Ag3CuBr8 (R-3m), external pressure of 2 GPa
functional: BLYP
density of states within about 0.4 eV of the Fermi level: 0.937 states/eV per atom

RbAgHfTe3 (P2_1/m)
functional: r2SCAN+rVV10
field gradient Vzz (Rb): -1.85 ×10²¹ V/m²
field gradient's asymmetry (Rb): 0.06
quadrupole coupling size (Rb): 5.98 MHz
highest NQR line (Rb): 2.99 MHz
field gradient Vzz (Ag): -0.80 ×10²¹ V/m²
field gradient's asymmetry (Ag): 0.83

Bi4(P2Se6)3 (P-1)
functional: r2SCAN+rVV10
electron mass (at 7° from b): 0.69 m_e
electron mass (at 7° from the normal to the bc plane): 1.0 m_e
electron mass (normal to the ab plane): 2.5 m_e

CaPd2Zn2 (I4/mmm)
functional: DFT-r2SCAN
width of hyperbolic range: 0.00 eV
mean interband ε2 from 800 to 2500 nm: 45